Simulation summary

Ag2Hg3CdGa2S8 [P1]
functional: MPB, on r2SCAN with the gap of HSE06
short-wavelength limit of anomalous group-velocity dispersion in a waveguide: 1114 nm

magnesium beryllium nitride MgBe2N2 [I4/mcm]
functional: MPB, on r2SCAN+rVV10 with the gap of HSE06
short-wavelength limit of anomalous group-velocity dispersion in a waveguide: 638 nm

GaGeO3 [P-31m], gap: HSE06
functional: MPB, on r2SCAN with the gap of HSE06
short-wavelength limit of anomalous group-velocity dispersion in a waveguide: 760 nm